* Sc$_2$RhAl (P4/mmm, No. 123): DFT-r2SCAN reflectivity (450 nm) 50 %, reflectivity (550 nm) 53 %, reflectivity (633 nm) 53 %, reflectivity (650 nm) 53 %
* RhSbTe (Pmn2$_1$, No. 31): DFT-PBEsol ΔE$_f$ -0.52 eV atom⁻¹
* gudmundite (FeSbS), Br substituting for S ($\mathrm{Br_{S}}$): r2SCAN with HSE06 band edges no. of unpaired electrons for defect charge +1 0.00, no. of unpaired electrons for defect charge 0 1, no. of unpaired electrons for defect charge -1 0.00
* film of cubic Sc$_3$InN(100) on tetragonal Hf$_3$Si$_2$(100): r2SCAN+rVV10 interfacial work of separation 2.92 J/m², shortest nearest-neighbor distance across the interface 2.21 Å, ΔΦ (Sc$_3$InN relative to Hf$_3$Si$_2$) -0.52 eV
* NiFeN (P4/mmm): r2SCAN with spin–orbit coupling magnetocrystalline anisotropy energy per unit volume -3.29 MJ/m³, magnetic anisotropy energy (MAE) -0.60 meV per magnetic atom, spin-only magnetisation 1.15 T
* Ti3In (Pm-3m): DFT-r2SCAN L* 79, CIELAB a* 6, color parameter b* 7, chroma C* 9
* Cs3KMg2F9 (P-3m1): DFT-r2SCAN magnetization 0.046 T, spin polarization ratio at the Fermi level -100 %
* magnesium thiogallate (MgGa$_2$S$_4$) (P$\bar{4}$2m, No. 111): DFT-r2SCAN modulus of rigidity 25.7 GPa, modulus of elasticity 66.0 GPa, Poisson's ratio 0.28, mass density 3.15 g/cm^3, bulk modulus B 50.2 GPa, universal anisotropy 1.6
* junction between Zn$_{0.9375}$Cd$_{0.0625}$S$_{0.375}$Se$_{0.625}$ and GaAs (substrate: GaAs(110)): HSE06 with spin–orbit coupling valence band offset E$_v$(Zn$_{0.9375}$Cd$_{0.0625}$S$_{0.375}$Se$_{0.625}$) − E$_v$(GaAs) -1.097 eV, calculated energy gap of Zn$_{0.9375}$Cd$_{0.0625}$S$_{0.375}$Se$_{0.625}$ 2.370 eV, calculated energy gap of GaAs 1.304 eV
* LiLaMg$_{11}$ (C2/m, No. 12): DFT-r2SCAN interband contribution to ε$_2$ at 0.5 eV 101, interband contribution to ε$_2$ at 0.75 eV 68, interband contribution to ε$_2$ at 1 eV 50, interband contribution to ε$_2$ at 1.25 eV 48, interband contribution to ε$_2$ at 1.5 eV 38, interband contribution to ε$_2$ at 2 eV 16
* Ti$_2$VPd (P4/mmm, No. 123): DFT-r2SCAN (remark: With all its spins parallel, the crystal lies 17 meV per spin above this order in r2SCAN, which is far more than in the model. So its spins don't follow the model, and none of these values can be relied on) average on-site plus induced spin moment μ$_s$ per V 1.04 μ_B
* PtAuTeO$_6$ (C2/c, No. 15): DFT-HSE06 high-frequency dielectric constant 6.20, index of refraction 2.49, birefringence Δn 0.279, reflectance R (hν < E$_g$) 0.182, electronic contribution to the polarizability 17.4 Å³ per formula unit
* LiLu2CH3 (P63/mmc): DFT-r2SCAN ΔE$_f$ -0.59 eV atom⁻¹
* La$_4$Co$_3$RuSi$_4$ (P$\bar{4}$m2, No. 115): DFT-r2SCAN Co–Si nearest-neighbor distance 2.34 Å, Ru–Si nearest-neighbor distance 2.37 Å, La–Co nearest-neighbor distance 3.03 Å
* I4/m Ti4O5(101) on Fd-3m Si(111): r2SCAN+rVV10 (remark: this method failed a lab check: work of separation) interfacial work of separation 3.28 J/m²
* Rb2KMg2Cl7 (I4/mmm): r2SCAN+rVV10 shifted to the HSE06 gap absorption threshold for vertical transitions at α = 1 μm⁻¹ 6.55 eV, calculated onset–gap separation (E$_{onset}$ − E$_{gap}$) 0.38 eV, absorption threshold for vertical transitions at α = 10 μm⁻¹ 7.27 eV, direct optical absorption coefficient α at λ = 589 nm 0.00 per μm, maximum theoretical PV efficiency for a 0.5-micrometer-thick absorber (direct absorption only) 0.0 %
* CuNi$_2$(PO$_4$)$_2$ (P2$_1$/c, No. 14): r2SCAN+U average on-site plus induced spin moment μ$_s$ per Cu 1 μ_B, average on-site plus induced spin moment μ$_s$ per Ni 2 μ_B
* baddeleyite-type hafnia, Ti substituting for Hf adjacent to Si substituting for Hf ($\mathrm{Ti_{Hf}}$–$\mathrm{Si_{Hf}}$): DFT-HSE06 (remark: the host may rearrange around Si_Hf–Ti_Hf(+2)) complex binding energy (($\mathrm{Si_{Hf}}$-$\mathrm{Ti_{Hf}}$)$^{2+}$ formed from $\mathrm{Si_{Hf}}^{1+}$ + $\mathrm{Ti_{Hf}}^{1+}$, > 0 is attractive) 0.42 eV
* lead telluride (PbTe) (P6$_3$/mmc, No. 194): r2SCAN+rVV10 (remark: has imaginary modes) frequency of the highest phonon mode 123 cm⁻¹, frequency of the highest longitudinal optical (LO) mode at the Γ point 121 cm⁻¹ [observed: PbTe (Fm-3m): zone-centre LO phonon = 114 cm⁻¹ (temperature-independent, neutron scattering and tunneling)]
* film of cubic BAs(110) on orthorhombic BeSiN$_2$(010): r2SCAN+rVV10 interfacial work of separation 1.59 J/m², shortest nearest-neighbor distance across the interface 1.56 Å, potential step due to the interface dipole 0.580 eV
* Sc$_4$CoAg$_3$ (P4/mmm, No. 123): PET-OMat-S (machine-learned potential) bulk modulus 87 GPa
* Zr$_2$Ni$_2$Pd (P4/mbm, No. 127): DFT-r2SCAN reflectivity (450 nm) 51 %, reflectivity (550 nm) 50 %, reflectivity (633 nm) 55 %, reflectivity (650 nm) 54 %
* BaAgSe$_2$ (P4/mmm, No. 123): r2SCAN+rVV10 plasma frequency 4.00 eV, Fermi velocity v$_F$ (rms) 7.80 ×10⁵ m/s, ρ·λ 27.1 ×10⁻¹⁶ Ω m², minimum plasma frequency 0.45 eV, maximum plasma energy ħω_p 4.89 eV, ρλ along the most favorable axis 18.3 ×10⁻¹⁶ Ω m²
* C$_{30}$H$_{26}$Cu$_3$N$_4$O$_{10}$ (P$\bar{1}$, No. 2): DFT-HSE06 calculated band gap 2.07 eV